First-principles data

Compound & Symmetry & Functional & Result \\
\hline
triclinic Fe2NiLiO4 & P1 & r2SCAN+U & cell volume V 74.64 Å³; number of formula units Z 1 \\
zincblende beryllium selenide & - & PBEsol & cell volume V 135.4 Å³; number of formula units Z 4 \\
Mg2Rh2P & P4/mbm & HSEsol & cell volume V (Z = 2) 152.9 Å³ \\
Y2H2Te3Se & Pm & HSE06+D3 & cell volume V 231.6 Å³; number of atoms in the cell 8 \\
AuIn2Sn2Sb & R-3m & rMS-RPBEl & cell volume V (hexagonal axes) 460.3 Å³; number of atoms in the cell 18 \\
monoclinic lithium trihydrogen selenite & Pc & r2SCAN & cell volume V 259.2 Å³; number of formula units Z 2 \\
cubic PbOSe & P213 & PBE & cell volume V (12 atoms) 248.7 Å³ \\
K2Te & Fm-3m & optB88-vdW & cell volume V (12 atoms) 534.8 Å³ \\
monoclinic IrAg2SrCl8 & P2/m & r2SCAN+rVV10 & cell volume V (Z = 1) 288.5 Å³; volume per atom 24.04 Å³ \\
monoclinic TiCdP2O8 & C2/m & r2SCAN & cell volume V (24 atoms) 290.1 Å³ \\
rhombohedral Mo3VC4 & R3m & r2SCAN & cell volume V (hexagonal axes, Z = 3) 240.7 Å³ \\
tetragonal AlIn2P3 & I-4m2 & MS2 & cell volume V 285.0 Å³; number of atoms in the cell 12; volume per atom 23.75 Å³ \\